Crystal; Space group; Theory; Remark; Onset of direct absorption at 1 per μm [eV]; Theoretical onset above band gap [eV]; Onset of direct absorption at 10 per μm [eV]; Direct absorption at 589 nm [per μm]; Efficiency of an ideal solar cell 0.5 μm thick by direct absorption [%]
C₈H₂₃Cl₂N₃V; Cc, no. 9; r2SCAN+rVV10 shifted to the HSE06 gap; -; 5.92; 1.67; 5.99; 0.00; 0.0
rubidium dysprosium chloride Rb₃DyCl₆; P2₁/c, no. 14; r2SCAN+rVV10 shifted to the HSE06 gap; 4f levels left out; 6.88; 0.12; 7.01; 0.00; 0.0
Fr₂LiPS₄; Fddd, no. 70; r2SCAN+rVV10 shifted to the HSE06 gap; -; 4.21; 0.32; 5.01; 0.00; 0.0
TlAgB₂Cl₈; R-3, no. 148; r2SCAN shifted to the HSE06 gap + spin-orbit coupling; -; 5.45; 0.20; 5.65; 0.00; 0.0